- CsTl4F5 (space group P-1): r2SCAN+rVV10 unit cell volume (10 atoms) 219.6 Å³
- TbZrPt6 (space group Fm-3m): r2SCAN meta-GGA unit cell volume (Z = 4) 534.4 Å³
- Ir4Rh5Ni (space group P4/mmm): r2SCAN meta-GGA volume of the conventional unit cell (10 atoms) 136.4 Å³
- SnCuGe (space group F-43m): r2SCAN meta-GGA unit cell volume (Z = 4) 234.4 Å³, volume per atom 19.53 Å³